| Formula | Symmetry | Theory | Result |
|---|---|---|---|
| Ag3Ga2Al6 | R-3m | DFT (r2SCAN) | conventional cell volume (hexagonal axes) 542.2 Å³; number of atoms in the cell 33; volume per atom 16.43 Å³ |
| CaYSbS | R3m | DFT (r2SCAN) | conventional cell volume (hexagonal axes, 12 atoms) 323.7 Å³; volume per atom 26.98 Å³ |
| ZnBeSe2 | I-42d | hybrid DFT (HSE06) | conventional cell volume (Z = 4) 319.4 Å³ |
| Nb2V2N5 | I4_1/a | DFT (r2SCAN) | conventional cell volume (72 atoms) 744.5 Å³; volume per atom 10.34 Å³ |
| Y4Zr2C5N | Cm | hybrid DFT (HSE06) | conventional cell volume (Z = 2) 354.7 Å³ |
| Ta2WN3 | P-62c | PET-OMat-S (machine-learned potential) | conventional cell volume 136.2 Å³; number of atoms in the cell 12 |
| SrCo2NbN3 | Cmcm | DFT (r2SCAN) | conventional cell volume (Z = 4) 392.0 Å³ |
| NiAs-type TiS | - | hybrid DFT (HSE06) | conventional cell volume (4 atoms) 57.64 Å³ |